When Al2Ca3Sb4 [Pnnm, #58] is calculated with DFT-r2SCAN, the total magnetic moment per formula unit is 0.00 μB.

We ran r2SCAN+U on PuInTl2Cl6 [P21/c, #14] and found that its total magnetic moment per formula unit is 5.0 μB.

When VSe2 [R3m] is calculated with r2SCAN+rVV10 (remark: the magnetic order is undecided), the total magnetic moment per formula unit is 0.00 μB.

When NbTa [P4/nmm, #129] is calculated with DFT-r2SCAN, the total magnetic moment per formula unit is 0.00 μB.

When SiAs4Te8 [F-43m, #216] is calculated with r2SCAN+rVV10, the total magnetic moment per formula unit is 0.00 μB.

We ran AM05 on PbFe3Ge2 [P-6m2, #187] (remark: another spin order may be lower) and found that its total magnetic moment per formula unit is 6.38 μB.

We ran DFT-r2SCAN on Zn2Nb4Zr3 [I4/mmm, #139] and found that its total magnetic moment per formula unit is 0.00 μB.

We ran DFT-r2SCAN on Hf2SiN4 [C2/m, #12] and found that its total magnetic moment per formula unit is 0.00 μB.

We ran DFT-r2SCAN on zinc metasilicate [P212121, #19] and found that its total magnetic moment per formula unit is 0.00 μB.

We ran PBE+U on Cu4Eu2BaSi16 [I4/mmm, #139] (remark: another spin order may be lower) and found that its total magnetic moment per formula unit is 14.12 μB.

When HfTe [P4/nmm, #129] is calculated with rev-vdW-DF2, the total magnetic moment per formula unit is 0.00 μB.

When PtTi15O32 [Fmmm] is calculated with DFT-r2SCAN, the total magnetic moment per formula unit is 0.00 μB.

When SnPtScLi [F-43m, #216] is calculated with r2SCAN+rVV10, the total magnetic moment per formula unit is 0.00 μB.

We ran DFT-PBE on MnFe5 [P-3m1, #164] (remark: another spin order may be lower) and found that its total magnetic moment per formula unit is 5.33 μB.

We ran r2SCAN+rVV10 on CaRbAs [P63/mmc, #194] and found that its total magnetic moment per formula unit is 0.00 μB.

When CoGa2 [P4/mmm] is calculated with DFT-r2SCAN, the total magnetic moment per formula unit is 0.07 μB.